First-principles data

Y5Ge3(10-10) deposited on Cu(111), fit 3 was studied in r²SCAN+rVV10, where its work of separation equals 2.73 J/m², its shortest distance across equals 2.35 Å and its contact potential equals -0.649 eV.
Within r²SCAN+rVV10, the (11-1) surface of H3O2 in C2/c is found to have a surface energy of 0.28 J/m2.
Within r²SCAN, Sr2IrCuIn4 in Amm2 is found to have a field gradient Vzz (Cu) of -1.41 ×10²¹ V/m², a field gradient's asymmetry (Cu) of 0.36, a quadrupole coupling size (Cu) of 7.52 MHz and a highest NQR line (Cu) of 3.84 MHz.
Within r²SCAN, Na3RhCl6 (sodium hexachlororhodate) in P-31c (T/K = 300) is found to have a lattice thermal conductivity (a) of 0.89 W/(m K), a lattice thermal conductivity (b) of 0.89 W/(m K) and a lattice thermal conductivity (c) of 1.1 W/(m K).
Cr diffusing interstitially in β-gallia (charge state +3, unpaired electrons: 3) was studied in RPA+ on HSE06's orbitals (remark: In r2SCAN a form with the displaced host atom further from the guest, or the host further rearranged, lies up to 0.3 eV below the lowest compact form; By the program's test, r2SCAN's top is a crossing of two electronic states, and not a smooth saddle; this method missed its lab check), where its migration barrier (along [0 0 1]) equals 1.38 eV.
Zn2InSn2 in P4/mbm was studied in r²SCAN, where its permittivity at 633 nm (ε1) equals -45 and its permittivity at 633 nm (ε2) equals 22.
Hole transport in BaAu2P4 in Fddd was studied in r²SCAN + spin-orbit coupling (remark: The undoped crystal's own electrons and holes change the coefficient by 10 μV/K or more up to 10¹⁸ per cm³ at 600 K and up to 10¹⁹ at 900 K, and the second set's often at heavier doping and lower temperature too. Those values hang on the gap, and on giving electrons and holes the same relaxation time. r2SCAN usually makes a gap too narrow. HSE06 gives these bands a gap of 0.74 eV), where its Seebeck coefficient at 900 K (doping 1e+18 per cm³) equals 168 μV/K, its Seebeck coefficient at 900 K (doping 1e+19 per cm³) equals 265 μV/K, its Seebeck coefficient at 900 K (doping 1e+20 per cm³) equals 225 μV/K and its Seebeck coefficient at 900 K (doping 1e+21 per cm³) equals 62 μV/K.
Electrons in the conduction band of C6H12CaO14P2 in P-1 was studied in r²SCAN + spin-orbit coupling, where its Seebeck coefficient at 900 K (doping 1e+18 per cm³) equals -731 μV/K, its Seebeck coefficient at 900 K (doping 1e+19 per cm³) equals -533 μV/K, its Seebeck coefficient at 900 K (doping 1e+20 per cm³) equals -334 μV/K and its Seebeck coefficient at 900 K (doping 1e+21 per cm³) equals -129 μV/K.